Computed values

[r2SCAN+rVV10] C16H18CuN4O12 (space group P-1): E above hull = 159 meV per atom, cohesive energy per atom = 4.94 eV per atom, theoretical density = 1.95 g/cm^3
[r2SCAN] NaH₂PO₄·2H₂O (space group P2₁2₁2₁): wavenumber of the most intense infrared band = 2643 cm⁻¹, infrared intensity IIR of the strongest IR-active phonon = 3513 km/mol, sum of infrared (IR) band intensities = 15635 km/mol, maximum polar LO phonon wavenumber = 3721 cm⁻¹
[r2SCAN] Fe₂CoIr₃(111) surface (space group Cmmm): surface energy = 2.65 J/m²
[r2SCAN] Y₄ScRh₅ (space group P4/mmm): mean atoms-in-molecules (AIM) charge on Y = 1.60 e, mean atoms-in-molecules (AIM) charge on Sc = 1.59 e, mean atoms-in-molecules (AIM) charge on Rh = -1.60 e